1. Hf3Pd5 (P4/mmm): DFT-r2SCAN N(EF) 0.44 per eV per atom
2. LaBa3 (P-6m2): DFT-r2SCAN N(EF) 1.13 per eV per atom
3. TmIn (Pm-3m): DFT-r2SCAN N(EF) 0.50 per eV per atom
4. Ni2BaAs4 (I4/mmm): DFT-r2SCAN N(EF) 0.39 per eV per atom